First-principles data

PET-MAD-S 1.6 (machine-learned potential) predicts that Al4N3P (Pmm2) has a unit-cell volume (Z = 1) of 99.17 Å³ and a volume per atom of 12.40 Å³. DFT-r2SCAN gives Sc4W2Zn3C3 (C2/c) a cell volume V of 731.5 Å³ and a number of formula units Z of 4. DFT-PBEsol gives MgGeO3 (magnesium metagermanate) (R-3c) a cell volume V (hexagonal axes) of 325.0 Å³ and a number of formula units Z of 6. r2SCAN+rVV10 gives Tl2In2SeS3 (Fmm2) a cell volume of 833.0 Å³, a number of formula units Z of 4 and a volume per atom of 26.03 Å³. DFT-r2SCAN predicts that Li4OsIr (P6_3/mmc) has a cell volume V (12 atoms) of 173.6 Å³. r2SCAN+rVV10 gives BHSe (C2/m) a unit-cell volume (Z = 4) of 176.5 Å³. DFT-r2SCAN predicts that KZnAs (P4/nmm) has a unit cell volume (6 atoms) of 145.4 Å³. SevenNet-0 (machine-learned potential) predicts that AlB2-type VB2 (P6/mmm) has a volume of the conventional unit cell of 23.59 Å³ and a number of formula units Z of 1. DFT-r2SCAN predicts that Lu2TaNbSe8 (P2) has a unit-cell volume (12 atoms) of 293.3 Å³. rigid-ion Morse (force field) gives SrAl2O4 (strontium aluminate) (Ama2) a cell volume V of 379.1 Å³ and a number of formula units Z of 4. DFT-r2SCAN gives Ag2MgSiSe3S (Cm) a volume of the unit cell of 387.7 Å³, a number of formula units Z of 2 and a volume per atom of 24.23 Å³. r2SCAN+U predicts that NiSnF4 (C2/c) has a unit cell volume of 312.5 Å³, a number of formula units Z of 4 and a volume per atom of 13.02 Å³. DFT-r2SCAN gives Mg7CdO8 (Cmmm) a unit cell volume of 314.9 Å³ and a number of formula units Z of 2. DFT-r2SCAN predicts that Al6Am4O12Te (I-43m) has a cell volume (Z = 2) of 819.7 Å³. DFT-r2SCAN predicts that Li4TiB4 (P-3m1) has a unit cell volume of 113.9 Å³ and a number of formula units Z of 1. DFT-PBEsol predicts that cubic aluminum phosphide has a unit cell volume of 164.2 Å³ and a number of atoms in the cell of 8. r2SCAN+rVV10 predicts that SnWO5 (I4mm) has a unit cell volume of 259.5 Å³ and a number of atoms in the cell of 14. vdW-DF-cx gives CaCuAl6 (P4/mmm) a unit cell volume of 150.0 Å³, a number of atoms in the cell of 8 and a volume per atom of 18.75 Å³. DFT-PBEsol gives TiNb2Co8Al (Fmm2) a volume of the unit cell (96 atoms) of 1127 Å³. DFT-r2SCAN predicts that rock-salt indium nitride has a unit cell volume of 100.9 Å³ and a number of atoms in the cell of 8. r2SCAN+rVV10 gives K2Ba5F12 (P1) a volume of the conventional unit cell (Z = 1) of 403.8 Å³ and a volume per atom of 21.25 Å³. PET-OMAD-S (machine-learned potential) predicts that RhPt (P4/nmm) has a cell volume V (Z = 2) of 56.92 Å³. DFT-PBEsol gives MnVCo6In4 (C2/m) a volume of the unit cell (24 atoms) of 324.4 Å³. DFT-PBE predicts that anti-NiAs-type niobium nitride has a unit cell volume of 42.60 Å³ and a number of atoms in the cell of 4. DFT-r2SCAN gives Ga5N3As2 (R3m) a conventional cell volume (hexagonal axes) of 465.5 Å³ and a number of atoms in the cell of 30. rVV10 predicts that C10H8As3O6V (C2) has a cell volume V of 728.2 Å³ and a number of formula units Z of 2. optPBE-vdW gives HfPdNiAl (P-3m1) a cell volume V (8 atoms) of 127.5 Å³. DFT-r2SCAN predicts that Nd2Ni2GeSi (P-6m2) has a unit cell volume of 119.0 Å³ and a number of atoms in the cell of 6. DFT-PBE gives KFeO2 (potassium ferrite) (I-42d) a cell volume V of 257.6 Å³ and a number of atoms in the cell of 16. DFT-PBE predicts that MgTe (Fm-3m) has a cell volume V (Z = 4) of 213.1 Å³. r2SCAN+rVV10 gives NaLi2VO4 (Pmn2_1) a cell volume (16 atoms) of 182.1 Å³. DFT-PBE predicts that Ba2AlSbO6 (P4/mmm) has a cell volume V of 133.6 Å³ and a number of atoms in the cell of 10.